Simulation summary

- ZrIr (space group Pm$\bar{3}$m): hybrid DFT (HSE06) total spin moment 0.43 μB per formula unit
- La$_3$In$_5$O$_{12}$ (space group Ia$\bar{3}$d): DFT (r2SCAN) total magnetic moment per formula unit 0.00 μB